With DFT-HSE06, we obtain for TlCaF3 in Pm-3m, #221 an energy of formation of -3.1 eV per atom. Calculations on AgBiCu2I6 in C2 with r2SCAN+rVV10 yield an energy of formation of -0.3 eV per atom. With r2SCAN+rVV10, we obtain for BeBrCl in Cmmm an energy of formation of -1.4 eV per atom. Calculations on ZrHfC2 in P-6m2, #187 with r2SCAN+rVV10 (remark: doubtful: it includes the strain energy of another functional's geometry) yield an energy of formation of -0.8 eV per atom. As measured, As2O3 (P21/c) has a formation enthalpy of -312.8 kcal/mol for As4O6 (monoclinic, 298 K). Calculations on claudetite II (arsenic(III) oxide) with r2SCAN+rVV10 yield an energy of formation of -1.3 eV per atom. Calculations on KBiCdO4 in P21/m, #11 with r2SCAN+rVV10 yield an energy of formation of -1.3 eV per atom. With DFT-r2SCAN, we obtain for K2(NO3)I in R32 an energy of formation of -1.2 eV per atom. Calculations on ScAl2B5N8 in Cm, #8 with DFT-r2SCAN yield an energy of formation of -1.0 eV per atom. With r2SCAN+rVV10, we obtain for La2H5 in R-3m, #166 an energy of formation of -0.7 eV per atom. With DFT-r2SCAN, we obtain for LiFe2N2 in Cc, #9 an energy of formation of -0.2 eV per atom. Calculations on TiFeOsSi in P3m1, #156 with DFT-r2SCAN yield an energy of formation of -0.6 eV per atom. With DFT-r2SCAN, we obtain for Li3AgCr2O8 in P-3, #147 (nonmagnetic calculation) an energy of formation of -1.9 eV per atom. With r2SCAN+rVV10, we obtain for ThOBr in P4/nmm, #129 an energy of formation of -2.8 eV per atom. With DFT-PBEsol, we obtain for GaAl2P3 in P3m1, #156 an energy of formation of -0.5 eV per atom. With r2SCAN+rVV10, we obtain for cubic perovskite BaNbO3 in Pm-3m an energy of formation of -3.2 eV per atom. Experimentally, BN (phase not stated) has a formation enthalpy of -254.4 kJ/mol (298 K). With rVV10, we obtain for BN (boron nitride) in P-6m2, #187 (WC-type starting geometry) an energy of formation of 1.4 eV per atom. With PBE+D3(BJ), we obtain for SnGeSSe3 in Cm, #8 an energy of formation of -0.3 eV per atom. When SiC (phase not stated) is measured, the formation enthalpy is -67 kJ/mol (298 K). With DFT (LDA), we obtain for SiC (silicon carbide) in P-6m2, #187 an energy of formation of 1.0 eV per atom. With DFT (LDA), we obtain for ReMo3Se8 in Imm2, #44 (remark: doubtful: it includes the strain energy of another functional's geometry) an energy of formation of -0.6 eV per atom. With r2SCAN+D4, we obtain for PBr4Cl3 in P21/m, #11 an energy of formation of -0.5 eV per atom. Calculations on LiAlTe2 (lithium aluminum telluride) in I-42d, #122 with r2SCAN+rVV10 yield an energy of formation of -0.8 eV per atom. Calculations on Li5Pd2 in P4/mbm, #127 with r2SCAN+rVV10 yield an energy of formation of -0.3 eV per atom. Experimentally, BiF3 (phase not stated) has a formation enthalpy of -910.8 kJ/mol (298 K). Calculations on BiF3 (bismuth fluoride) in P63/mmc, #194 with DFT-PBEsol yield an energy of formation of -2.4 eV per atom. Calculations on KCaP in F-43m, #216 with r2SCANh yield an energy of formation of -0.8 eV per atom.